First-principles data

r2SCAN+rVV10 predicts that CoSe (P63/mmc) has a cell volume of 57.07 Å³ and a number of atoms in the cell of 4.

SCAN predicts that TlBiS2 (R-3m) has a cell volume (hexagonal axes) of 323.7 Å³, a number of atoms in the cell of 12 and a volume per atom of 26.98 Å³.